DFT results

N10 Si7 Sr1 [Pc], V_{N} center, crystallographic site 2a located at 0.63, 0.13, 0.3 by r²SCAN with HSE06 band edges (remark: further charges may be stable) => unpaired electrons (charge +3) 0.00, unpaired electrons (charge +1) 0.00, unpaired electrons (charge 0) 1, unpaired electrons (charge -1) 0.00, unpaired electrons (charge -2) 1, unpaired electrons (charge -3) 0.00